Simulation summary

crystal, symmetry, functional, remark, result
CoNb2N3, "P-62m, #189", r²SCAN, -, volume of the conventional unit cell (12 atoms) 130.0 Å³
Zn2STe, P3m1, PBEsol, -, volume of the unit cell 187.9 Å³; number of formula units Z 2; volume per atom 23.49 Å³
ZnAg, "I41/amd, #141", HSE06, -, cell volume V (Z = 4) 129.0 Å³; volume per atom 16.13 Å³
InGaY2N4, "Pm, #6", PBEsol, -, conventional cell volume 124.1 Å³; number of formula units Z 1
HfMn2, R-3m, r²SCAN, -, unit-cell volume (hexagonal axes) 279.9 Å³; number of formula units Z 6
europium oxysulfate, "C2/c, #15", r²SCAN0, -, unit-cell volume 440.6 Å³; number of atoms in the cell 36; volume per atom 12.24 Å³
SnSi4C5, Imm2, PBEsol, -, unit cell volume 225.7 Å³; number of atoms in the cell 20
Bi4As, "I4/mmm, #139", MACE-MPA-0 (machine-learned potential), doubtful: it relaxed to a cell whose proportions differ from the given one's by over 8%, unit cell volume (10 atoms) 294.6 Å³; volume per atom 29.46 Å³
AuSc6Se3S2, "C2/m, #12", r²SCAN, -, conventional cell volume 473.8 Å³; number of atoms in the cell 24
Co3Au3Sn2, "Amm2, #38", PET-OMat-S (machine-learned potential), doubtful: it relaxed to a cell whose proportions differ from the given one's by over 8%, cell volume V 278.0 Å³; number of atoms in the cell 16
Ba4Ca4Ga3Sn, "P1, #1", PET-OMAD-S (machine-learned potential), -, cell volume V 419.9 Å³; number of formula units Z 1
Sr2NiMoO6, I4/m, r²SCAN+U, -, unit cell volume 244.0 Å³; number of formula units Z 2; volume per atom 12.20 Å³
Zr4CoPd, "P4/mcc, #124", EAM (force field), -, cell volume (12 atoms) 236.2 Å³; volume per atom 19.68 Å³
yttrium oxyhydroxide, "Pca21, #29", r²SCAN+rVV10, -, conventional cell volume (16 atoms) 169.9 Å³
Al4BAs5, "R3m, #160", GFN1-xTB (tight binding), -, "unit cell volume (hexagonal axes, Z = 3) 599.4 Å³"
C20H14Br2, "P21/c, #14", r²SCAN+rVV10, -, volume of the conventional unit cell (72 atoms) 727.9 Å³
C12H16HgN2S8, "C2/m, #12", r²SCAN+D3(BJ), -, unit cell volume (78 atoms) 1058 Å³
Cd4HgSe2Te3, Imm2, AM05, -, volume of the unit cell 655.5 Å³; number of formula units Z 2
Ti6In2O, Fm-3m, MS-B86bl, -, unit-cell volume 584.7 Å³; number of atoms in the cell 36
Mo4MnPtNi2, "P4/mmm, #123", PET-OMat-S (machine-learned potential), -, unit cell volume (8 atoms) 109.7 Å³; volume per atom 13.71 Å³
CaCd2As2, "P-3m1, #164", LDA, -, unit cell volume 113.2 Å³; number of formula units Z 1
MnGaAlO4, "Cmcm, #63", r²SCAN+U, -, unit-cell volume (28 atoms) 315.3 Å³
CoPdSi2, P4mm, r²SCAN, -, cell volume (Z = 1) 50.33 Å³
C22H18, P-1, r²SCAN+rVV10, -, volume of the unit cell 326.4 Å³; number of atoms in the cell 40